Simulation summary

According to DFT-r2SCAN, Mn2Ga3 (#83) has a bulk modulus of 90 GPa. At the DFT-r2SCAN level, YAu2Ga2 (#139) shows a unscreened plasma energy of free electrons of 6.04 eV, a least unscreened plasma energy over polarisations of 4.89 eV, a lowest plasmon of 13.34 eV, a sunlight absorbed by an opaque piece of 37 %, a daylight through a 10 nm film of 24 % and a width of hyperbolic range of 0.00 eV. At the DFT-r2SCAN level, AgV3O8 (#11) shows a volume of 12 Å³ per atom. According to r2SCAN with HSE06 band edges, Al vacancy in Ga3AlN4 (Pm) has a zero phonon line (electron capture at charge -2) of 1.10 eV, a relaxation energy (electron capture at charge -2) of 0.53 eV, a mean phonon energy (electron capture at charge -2) of 61 meV, a lower bound on the Huang Rhys factor (electron capture at charge -2) of 8.7, a classical barrier to nonradiative capture (electron capture at charge -2) of 0.15 eV and an emission peak if radiative (electron capture at charge -2) of 0.57 eV. According to G₀W₀@PBE, HgIn2Te4 (I-42m) (on the r2SCAN+rVV10 structure) has a calculated band gap of 1.1 eV. When it is measured, the band gap is 0.9 eV (defect stannite, single crystal, 300 K, direct, E perpendicular to c, electroreflectance). According to r2SCAN+U+rVV10, KSrMnCl6 (C2/c) has a mean Bader charge (K) of 0.87 e, a mean Bader charge (Sr) of 1.64 e, a mean Bader charge (Mn) of 1.63 e and a mean Bader charge (Cl) of -0.69 e. According to DFT-r2SCAN, Ca2RhIn8 (#123) has a mean Bader basin volume (Ca) of 14.3 Å³, a mean Bader basin volume (Rh) of 22.0 Å³ and a mean Bader basin volume (In) of 26.8 Å³. According to DFT-r2SCAN, NaLiSb2S4 (#5) has an energy above hull of 14 meV/atom, a cohesive energy of 3.23 eV/atom, a density of 3.60 g/cm³ and a formation energy with spin-orbit coupling of -0.777 eV/atom. According to DFT-r2SCAN, Ho5Ga3 (#130) has a states at the Fermi level per eV per atom of its element (Ho 5d) of 0.75, a states at the Fermi level per eV per atom of its element (Ga 4s) of 0.019 and a states at the Fermi level per eV per atom of its element (Ga 4p) of 0.25. According to r2SCAN+rVV10, UO2F2 (uranium difluoride dioxide) (#166) has a distance to the next conduction band of 0.00 eV, a hole mass of 4.4 m_e, a hole density of states mass of 4.5 m_e, an effective density of valence states at 300 K of 2.4e+20 per cm³ and a distance to the next valence band of 1.11 eV. At the r2SCAN+rVV10 and r2SCAN level, InAl2Sb3 (#9) shows an elastic constant (C11) of 97.1 GPa, an elastic constant (C12) of 34.9 GPa, an elastic constant (C13) of 28.9 GPa, an elastic constant (C22) of 97.3 GPa, an elastic constant (C23) of 29.0 GPa and an elastic constant (C33) of 103 GPa. At the DFT-r2SCAN level, NaPb2GaO6 (#146) shows an electron mass (in the ab plane) of 0.26 m_e and an electron mass (along c) of 0.28 m_e.